DFT results

Calculations on trigonal InScYN$_3$ (P3m1, trigonal) with r2SCAN+rVV10 yield a cell volume V (Z = 1) of 76.61 Å³. With DFT-r2SCAN, we obtain for rhombohedral NiCoSi$_4$ (R$\bar{3}$m, rhombohedral) a cell volume V (hexagonal axes) of 227.6 Å³, a number of formula units Z of 3 and a volume per atom of 12.65 Å³. With r2SCAN+rVV10, we obtain for Rb3NbTeS3 (Pnma) a cell volume V (32 atoms) of 1100 Å³. With DFT-PBEsol, we obtain for PbSn (R-3m) a cell volume V (hexagonal axes) of 168.8 Å³ and a number of atoms in the cell of 6. Calculations on rhombohedral Be$_5$CdSe$_6$ (R3, rhombohedral) with DFT-HSE06 yield a cell volume V (hexagonal axes, 36 atoms) of 675.0 Å³. With PBE+U, we obtain for trigonal Cr$_2$In$_2$Cs$_2$O$_7$ (P$\bar{3}$1m, trigonal) a cell volume V (Z = 1) of 197.9 Å³. Calculations on monoclinic AgYTeSe (P2/m, monoclinic) with MACE-MPA-0 (machine-learned potential) yield a cell volume V (Z = 2) of 217.7 Å³ and a volume per atom of 27.21 Å³. Calculations on Rb2NaVF6 (Fm-3m) with r2SCAN+U yield a cell volume V of 602.4 Å³ and a number of formula units Z of 4. Calculations on orthorhombic ordered Hf$_{0.5}$Zr$_{0.5}$Si (Pmc2$_1$, orthorhombic) with DFT-PBE yield a cell volume V of 139.6 Å³, a number of atoms in the cell of 8 and a volume per atom of 17.45 Å³. With DFT-PBE, we obtain for rhombohedral Au$_5$CoY$_3$ (R$\bar{3}$, rhombohedral) a cell volume V (hexagonal axes, Z = 6) of 1129 Å³ and a volume per atom of 20.90 Å³. Calculations on tetragonal PbGeS$_2$ (P4/mmm, tetragonal) with GAM yield a cell volume V of 102.7 Å³ and a number of atoms in the cell of 4. Calculations on tetragonal GaTaAs (P4/nmm, tetragonal) with DFT-r2SCAN yield a cell volume V of 101.2 Å³ and a number of atoms in the cell of 6. Calculations on trigonal AlPN$_2$ (P3m1, trigonal) with rev-vdW-DF2 yield a cell volume V (12 atoms) of 150.3 Å³. With rSCAN, we obtain for trigonal MoAlN$_2$ (P$\bar{3}$m1, trigonal) a cell volume V (Z = 1) of 36.58 Å³. Calculations on orthorhombic FeB$_2$ (Pnma, orthorhombic) with MACE-MPA-0 (machine-learned potential) yield a cell volume V (12 atoms) of 85.21 Å³ and a volume per atom of 7.101 Å³. Calculations on tetragonal Sn$_2$BiNaO$_6$ (P4mm, tetragonal) with DFT-r2SCAN yield a cell volume V (10 atoms) of 135.0 Å³ and a volume per atom of 13.50 Å³. Calculations on triclinic Sb$_2$Te$_5$O$_{16}$F$_8$ (P1, triclinic) with HSE06+D3 yield a cell volume V of 375.1 Å³ and a number of formula units Z of 1. With optB86b-vdW, we obtain for tetragonal HgPbF$_4$ (I4$_1$/amd, tetragonal) a cell volume V (24 atoms) of 380.6 Å³ and a volume per atom of 15.86 Å³. With DFT-r2SCAN, we obtain for tetragonal Na$_2$SiTe$_3$ (P4$_2$/mcm, tetragonal) a cell volume V of 902.9 Å³ and a number of atoms in the cell of 24. With PBE+D3(BJ), we obtain for TaSnSe4 (P-6m2) a cell volume V of 136.6 Å³ and a number of atoms in the cell of 6. With DFT-r2SCAN, we obtain for tetragonal CaSr$_5$ (P4/mmm, tetragonal) a cell volume V of 321.6 Å³ and a number of atoms in the cell of 6. With PET-MAD-S 1.6 (machine-learned potential), we obtain for trigonal Al$_6$N$_5$Sb (P3m1, trigonal) a cell volume V of 155.7 Å³ and a number of formula units Z of 1. With DFT-r2SCAN, we obtain for rhombohedral LaNaSe$_2$ (R$\bar{3}$m, rhombohedral) a cell volume V (hexagonal axes, Z = 3) of 342.0 Å³. Calculations on cubic RhTl$_2$F$_6$ (Fm$\bar{3}$m, cubic) with DFT-PBEsol yield a cell volume V of 605.9 Å³ and a number of atoms in the cell of 36.